Calculated properties

Calculations on In replacing Cd (In_Cd) in CdSO4·H2O (space group P2_1/c) with r2SCAN with HSE06 band edges yield a ZPL energy for hole capture by the -1 charge state of 4.12 eV, a Franck–Condon relaxation energy on hole trapping by the -1 charge state of 1.62 eV, an average vibrational quantum for hole capture by a center of charge -1 of 67 meV, a lower bound on the Huang–Rhys factor S for hole capture in charge state -1 of 24.2, a classical barrier for nonradiative hole capture in charge state -1 of 0.97 eV and an Eem (radiative h⁺ capture, initial charge -1) of 2.50 eV.
Calculations on vanadium replacing Hf in Hf2S6Ti (space group C2/m) with r2SCAN+rVV10 with HSE06 band edges yield a zero-phonon transition energy for electron capture by the q = 0 defect of 0.75 eV and a classical nonradiative multiphonon (NMP) barrier for electron capture in charge state 0 of 0.01 eV.
Calculations on C replacing O (C_O) in NaO2Pr (space group I4_1/amd) with r2SCAN with HSE06 band edges (remark: further charges may be stable) yield a ZPL energy for hole capture by the +3 charge state of 2.77 eV, a Franck–Condon relaxation energy on hole trapping by the +3 charge state of 0.84 eV, an average vibrational quantum for hole capture by a center of charge +3 of 62 meV, a lower bound on the Huang–Rhys factor S for hole capture in charge state +3 of 13.4, a classical barrier for nonradiative hole capture in charge state +3 of 1.12 eV and an Eem (radiative h⁺ capture, initial charge +3) of 1.93 eV.
With r2SCAN+rVV10 with HSE06 band edges, we obtain for a S-site vacancy (V_S) in Ga2S2Te (space group Cc) (Wyckoff position 4a (0.19, 0.09, 0.61)) a ZPL energy for hole capture by the -1 charge state of 1.89 eV, a Franck–Condon relaxation energy on hole trapping by the -1 charge state of 0.48 eV, an average vibrational quantum for hole capture by a center of charge -1 of 20 meV, a lower bound on the Huang–Rhys factor S for hole capture in charge state -1 of 23.8, a classical barrier for nonradiative hole capture in charge state -1 of 1.02 eV and an Eem (radiative h⁺ capture, initial charge -1) of 1.40 eV.
Calculations on O replacing P (O_P) in CuAu-ordered GaAs0.5P0.5 (space group P-4m2) with r2SCAN with HSE06 band edges (remark: further charges may be stable) yield a ZPL energy for hole capture by the -1 charge state of 0.98 eV, a Franck–Condon relaxation energy on hole trapping by the -1 charge state of 0.69 eV, an average vibrational quantum for hole capture by a center of charge -1 of 17 meV, a lower bound on the Huang–Rhys factor S for hole capture in charge state -1 of 40.8 and a classical barrier for nonradiative hole capture in charge state -1 of 0.03 eV.
With r2SCAN+rVV10 with HSE06 band edges, we obtain for a N-site vacancy (V_N) in C7H7NO6Sr (space group P-1) a ZPL energy for hole capture by the -1 charge state of 2.89 eV, a Franck–Condon relaxation energy on hole trapping by the -1 charge state of 0.66 eV, an average vibrational quantum for hole capture by a center of charge -1 of 137 meV, an Eem (radiative h⁺ capture, initial charge -1) of 2.23 eV and a 300 K emission peak width (FWHM) for capture of a VBM hole by the -1 charge state of 0.72 eV.
With r2SCAN+rVV10 with HSE06 band edges, we obtain for Co on Mg's site in Mg2Cd2Te3Se (space group C2) a ZPL energy for hole capture by the -1 charge state of 1.97 eV, a Franck–Condon relaxation energy on hole trapping by the -1 charge state of 0.19 eV, an average vibrational quantum for hole capture by a center of charge -1 of 19 meV, a lower bound on the Huang–Rhys factor S for hole capture in charge state -1 of 10.1, a classical barrier for nonradiative hole capture in charge state -1 of 4.19 eV and an Eem (radiative h⁺ capture, initial charge -1) of 1.78 eV.
Calculations on a Sr antisite on the Mg site (Sr_Mg) in Mg2S3Sr (space group P-3m1) with r2SCAN with HSE06 band edges yield a zero-phonon transition energy for electron capture by the q = +1 defect of 3.37 eV, a reorganization energy for electron capture by the q = +1 defect of 0.94 eV, an average phonon energy for electron capture in charge state +1 of 30 meV, a lower bound on the HR factor for electron capture at charge +1 of 31.7, a classical nonradiative multiphonon (NMP) barrier for electron capture in charge state +1 of 1.55 eV and an emission maximum assuming radiative electron capture by a center of charge +1 of 2.42 eV.
With r2SCAN+rVV10 with HSE06 band edges, we obtain for a Ni-site vacancy (V_Ni) in O1-nickel(IV) oxide (space group P-3m1) (remark: further charges may be stable) a ZPL energy for hole capture by the 0 charge state of 1.37 eV, a Franck–Condon relaxation energy on hole trapping by the 0 charge state of 0.17 eV, an average vibrational quantum for hole capture by a center of charge 0 of 52 meV, a lower bound on the Huang–Rhys factor S for hole capture in charge state 0 of 3.2, a classical barrier for nonradiative hole capture in charge state 0 of 2.17 eV and an Eem (radiative h⁺ capture, initial charge 0) of 1.20 eV.
Calculations on a Cu interstitial defect (Cu_i) in InF3 (indium trifluoride) (space group R-3c) with r2SCAN with HSE06 band edges (remark: further charges may be stable) yield a ZPL energy for hole capture by the +1 charge state of 3.69 eV, a Franck–Condon relaxation energy on hole trapping by the +1 charge state of 1.91 eV, an average vibrational quantum for hole capture by a center of charge +1 of 35 meV, a lower bound on the Huang–Rhys factor S for hole capture in charge state +1 of 54.8, a classical barrier for nonradiative hole capture in charge state +1 of 0.41 eV and an Eem (radiative h⁺ capture, initial charge +1) of 1.77 eV.
Calculations on Fe replacing Ta (Fe_Ta) in Ag7S6Ta (space group Pc) with r2SCAN with HSE06 band edges yield a ZPL energy for hole capture by the -2 charge state of 1.04 eV, a Franck–Condon relaxation energy on hole trapping by the -2 charge state of 0.14 eV, an Eem (radiative h⁺ capture, initial charge -2) of 0.90 eV and a 300 K emission peak width (FWHM) for capture of a VBM hole by the -2 charge state of 0.20 eV.
Calculations on Ho replacing Te (Ho_Te) in MoO6TeZn (space group P2_12_12) with r2SCAN+rVV10 with HSE06 band edges yield a zero-phonon transition energy for electron capture by the q = 0 defect of 2.77 eV, a reorganization energy for electron capture by the q = 0 defect of 1.13 eV, an average phonon energy for electron capture in charge state 0 of 37 meV, a lower bound on the HR factor for electron capture at charge 0 of 30.3, a classical nonradiative multiphonon (NMP) barrier for electron capture in charge state 0 of 0.59 eV and an emission maximum assuming radiative electron capture by a center of charge 0 of 1.64 eV.
Calculations on a Si antisite on the S site (Si_S) in CsS4SiSm (space group P2_12_12_1) (Wyckoff position 4a (0.12, 0.07, 0.22)) with r2SCAN+rVV10 with HSE06 band edges yield a zero-phonon transition energy for electron capture by the q = +1 defect of 2.01 eV, a reorganization energy for electron capture by the q = +1 defect of 0.55 eV, an average phonon energy for electron capture in charge state +1 of 33 meV, a classical nonradiative multiphonon (NMP) barrier for electron capture in charge state +1 of 0.98 eV, an emission maximum assuming radiative electron capture by a center of charge +1 of 1.47 eV and a PL FWHM (300 K, electron capture, initial charge +1) of 0.42 eV.
Calculations on F on S's site in CdGaAsS (space group R3m) with r2SCAN with HSE06 band edges yield a ZPL energy for hole capture by the -1 charge state of 1.11 eV, a Franck–Condon relaxation energy on hole trapping by the -1 charge state of 0.45 eV, an average vibrational quantum for hole capture by a center of charge -1 of 18 meV, a lower bound on the Huang–Rhys factor S for hole capture in charge state -1 of 25.5, a classical barrier for nonradiative hole capture in charge state -1 of 0.24 eV and an Eem (radiative h⁺ capture, initial charge -1) of 0.65 eV.
Calculations on a native Y interstitial (Y_i) in O2RbY (space group R-3m) with r2SCAN with HSE06 band edges (remark: further charges may be stable) yield a ZPL energy for hole capture by the +1 charge state of 3.61 eV, a Franck–Condon relaxation energy on hole trapping by the +1 charge state of 0.66 eV, an average vibrational quantum for hole capture by a center of charge +1 of 53 meV, a classical barrier for nonradiative hole capture in charge state +1 of 3.31 eV, an Eem (radiative h⁺ capture, initial charge +1) of 2.95 eV and a 300 K emission peak width (FWHM) for capture of a VBM hole by the +1 charge state of 0.50 eV.
Calculations on P replacing Si (P_Si) in GeS3Si (space group P2_1/c) with r2SCAN+rVV10 with HSE06 band edges yield a zero-phonon transition energy for electron capture by the q = 0 defect of 1.65 eV, a reorganization energy for electron capture by the q = 0 defect of 1.06 eV, an average phonon energy for electron capture in charge state 0 of 28 meV, a lower bound on the HR factor for electron capture at charge 0 of 37.1, a classical nonradiative multiphonon (NMP) barrier for electron capture in charge state 0 of 0.08 eV and an emission maximum assuming radiative electron capture by a center of charge 0 of 0.60 eV.